Simulation summary

compound & space group & functional & result \\
\hline
Fe3BO6 & Pnma & r2SCAN+U & hole mass (along a) 1.1 m_e; hole mass (along b) 1.8 m_e; hole mass (along c) 2.2 m_e \\
ScNpCl$_{6}$ & C2/m & r2SCAN+rVV10 & hole mass (at 2° from [10−1]) 2.8 m_e; hole mass (at 3° from [101]) 18 m_e; hole mass (along b) 46 m_e \\